Formula & Space group & Theory & Result \\
\hline
Sr2CaYS4 & P2/m & r²SCAN & unscreened plasma energy of the conduction electrons 3.43 eV; minimum unscreened plasma energy over polarizations 3.23 eV; lowest plasmon energy 1.63 eV; optical transparency window width ΔE above the plasmon 2.37 eV; solar absorptance α$_s$ (opaque) 66 %; visible light transmission (VLT) through a 10 nm film 95 % \\
half-Heusler MgPtSb & No. 216 & r²SCAN & unscreened plasma energy of the conduction electrons 6.26 eV; lowest plasmon energy 2.15 eV; optical transparency window width ΔE above the plasmon 0.00 eV; plasmonic figure of merit −ε′/ε″ at 633 nm 1.0; solar absorptance α$_s$ (opaque) 40 %; visible light transmission (VLT) through a 10 nm film 73 % \\
Sr$_2$IrSi$_2$ & No. 12 & r²SCAN & unscreened plasma energy of the conduction electrons 2.73 eV; minimum unscreened plasma energy over polarizations 1.85 eV; lowest plasmon energy 13.62 eV; solar absorptance α$_s$ (opaque) 55 %; visible light transmission (VLT) through a 10 nm film 34 %; hyperbolic bandwidth 0.00 eV \\
AuZnSb$_2$ & No. 8 & r²SCAN & unscreened plasma energy of the conduction electrons 5.43 eV; minimum unscreened plasma energy over polarizations 3.76 eV; lowest plasmon energy 13.77 eV; plasmonic figure of merit −ε′/ε″ at 633 nm 0.39; solar absorptance α$_s$ (opaque) 37 % \\
Ca$_2$Ir$_2$Cu & No. 71 & r²SCAN & unscreened plasma energy of the conduction electrons 4.50 eV; minimum unscreened plasma energy over polarizations 2.05 eV; lowest plasmon energy 8.99 eV; plasmonic figure of merit −ε′/ε″ at 633 nm 0.08; solar absorptance α$_s$ (opaque) 48 %; visible light transmission (VLT) through a 10 nm film 38 % \\
LaBiS & No. 129 & r2SCAN+rVV10 & unscreened plasma energy of the conduction electrons 5.17 eV; minimum unscreened plasma energy over polarizations 0.77 eV; lowest plasmon energy 11.65 eV; solar absorptance α$_s$ (opaque) 45 %; hyperbolic bandwidth 1.50 eV \\
Nb$_2$Zn & No. 136 & r²SCAN & unscreened plasma energy of the conduction electrons 2.54 eV; minimum unscreened plasma energy over polarizations 2.31 eV; lowest plasmon energy 18.30 eV; plasmonic figure of merit −ε′/ε″ at 633 nm 0.38; solar absorptance α$_s$ (opaque) 34 %; visible light transmission (VLT) through a 10 nm film 19 % \\
GaW4S8 & F-43m & r²SCAN & unscreened plasma energy of the conduction electrons 1.02 eV; lowest plasmon energy 22.61 eV; solar absorptance α$_s$ (opaque) 68 %; visible light transmission (VLT) through a 10 nm film 48 %; ⟨ε$_2$^inter⟩ (800–2500 nm) 1.1 \\
DyPtSn & No. 189 & r²SCAN & unscreened plasma energy of the conduction electrons 2.95 eV; minimum unscreened plasma energy over polarizations 2.30 eV; lowest plasmon energy 14.76 eV; solar absorptance α$_s$ (opaque) 49 %; visible light transmission (VLT) through a 10 nm film 24 %; hyperbolic bandwidth 0.01 eV \\
Sr$_2$Au$_4$GeSi$_3$ & No. 115 & r²SCAN & unscreened plasma energy of the conduction electrons 5.19 eV; minimum unscreened plasma energy over polarizations 4.29 eV; lowest plasmon energy 13.16 eV; plasmonic figure of merit −ε′/ε″ at 633 nm 0.51; solar absorptance α$_s$ (opaque) 37 %; visible light transmission (VLT) through a 10 nm film 36 % \\
Sc$_2$NiPt$_3$Ga$_2$ & No. 156 & r²SCAN & unscreened plasma energy of the conduction electrons 4.56 eV; minimum unscreened plasma energy over polarizations 3.45 eV; lowest plasmon energy 13.62 eV; plasmonic figure of merit −ε′/ε″ at 633 nm 0.13; solar absorptance α$_s$ (opaque) 42 %; visible light transmission (VLT) through a 10 nm film 32 % \\
Sc$_4$Ir$_2$Au & No. 166 & r²SCAN & unscreened plasma energy of the conduction electrons 3.79 eV; minimum unscreened plasma energy over polarizations 3.68 eV; lowest plasmon energy 12.31 eV; solar absorptance α$_s$ (opaque) 48 %; visible light transmission (VLT) through a 10 nm film 27 %; hyperbolic bandwidth 0.00 eV \\
Ca$_2$Ag$_3$Al & No. 69 & r²SCAN & unscreened plasma energy of the conduction electrons 4.71 eV; minimum unscreened plasma energy over polarizations 4.42 eV; lowest plasmon energy 1.66 eV; optical transparency window width ΔE above the plasmon 0.00 eV; plasmonic figure of merit −ε′/ε″ at 633 nm 1.1; solar absorptance α$_s$ (opaque) 26 % \\
Sc$_2$Zn$_3$In$_3$ & No. 187 & r²SCAN & unscreened plasma energy of the conduction electrons 4.49 eV; minimum unscreened plasma energy over polarizations 4.24 eV; lowest plasmon energy 12.76 eV; plasmonic figure of merit −ε′/ε″ at 633 nm 0.25; solar absorptance α$_s$ (opaque) 38 %; visible light transmission (VLT) through a 10 nm film 22 % \\
Nb$_{10}$Si$_6$B & No. 162 & r²SCAN & unscreened plasma energy of the conduction electrons 3.12 eV; lowest plasmon energy 20.15 eV; solar absorptance α$_s$ (opaque) 43 %; visible light transmission (VLT) through a 10 nm film 22 %; hyperbolic bandwidth 0.00 eV; ⟨ε$_2$^inter⟩ (800–2500 nm) 44 \\
La6NiIr2Pt & R3 & r²SCAN & unscreened plasma energy of the conduction electrons 2.33 eV; lowest plasmon energy 11.03 eV; solar absorptance α$_s$ (opaque) 46 %; visible light transmission (VLT) through a 10 nm film 31 %; hyperbolic bandwidth 0.00 eV; ⟨ε$_2$^inter⟩ (800–2500 nm) 35 \\
Y$_2$Cu$_2$Au & No. 127 & r²SCAN & unscreened plasma energy of the conduction electrons 4.32 eV; minimum unscreened plasma energy over polarizations 4.09 eV; lowest plasmon energy 10.80 eV; plasmonic figure of merit −ε′/ε″ at 633 nm 0.66; solar absorptance α$_s$ (opaque) 38 %; visible light transmission (VLT) through a 10 nm film 41 % \\
CaSbAs & No. 63 & r2SCAN+rVV10 & unscreened plasma energy of the conduction electrons 5.13 eV; minimum unscreened plasma energy over polarizations 1.45 eV; lowest plasmon energy 15.08 eV; plasmonic figure of merit −ε′/ε″ at 633 nm 0.89; solar absorptance α$_s$ (opaque) 39 % \\
Mg$_8$Pt$_2$Ag & No. 12 & r²SCAN & unscreened plasma energy of the conduction electrons 5.55 eV; minimum unscreened plasma energy over polarizations 4.78 eV; lowest plasmon energy 10.15 eV; plasmonic figure of merit −ε′/ε″ at 633 nm 1.4; solar absorptance α$_s$ (opaque) 21 %; visible light transmission (VLT) through a 10 nm film 27 % \\
MgNi$_2$Ge & No. 194 & r²SCAN & unscreened plasma energy of the conduction electrons 5.87 eV; minimum unscreened plasma energy over polarizations 4.57 eV; lowest plasmon energy 17.11 eV; plasmonic figure of merit −ε′/ε″ at 633 nm 0.40; solar absorptance α$_s$ (opaque) 39 %; visible light transmission (VLT) through a 10 nm film 34 % \\
La$_2$MgCoSn & No. 123 & r²SCAN & unscreened plasma energy of the conduction electrons 3.32 eV; minimum unscreened plasma energy over polarizations 2.59 eV; lowest plasmon energy 12.26 eV; solar absorptance α$_s$ (opaque) 43 %; visible light transmission (VLT) through a 10 nm film 31 %; hyperbolic bandwidth 0.00 eV \\
Ca$_4$Ir$_8$P$_7$ & No. 11 & r²SCAN & unscreened plasma energy of the conduction electrons 2.30 eV; minimum unscreened plasma energy over polarizations 1.37 eV; lowest plasmon energy 20.39 eV; solar absorptance α$_s$ (opaque) 51 %; visible light transmission (VLT) through a 10 nm film 29 %; hyperbolic bandwidth 0.00 eV \\
Sc$_4$Pt$_3$ & No. 148 & r²SCAN & unscreened plasma energy of the conduction electrons 2.40 eV; minimum unscreened plasma energy over polarizations 2.34 eV; lowest plasmon energy 11.72 eV; plasmonic figure of merit −ε′/ε″ at 633 nm 0.42; solar absorptance α$_s$ (opaque) 42 %; visible light transmission (VLT) through a 10 nm film 39 % \\
Ta$_2$Ni$_9$Ge & No. 123 & r²SCAN & unscreened plasma energy of the conduction electrons 2.13 eV; minimum unscreened plasma energy over polarizations 1.22 eV; lowest plasmon energy 17.67 eV; solar absorptance α$_s$ (opaque) 39 %; visible light transmission (VLT) through a 10 nm film 14 %; hyperbolic bandwidth 0.00 eV \\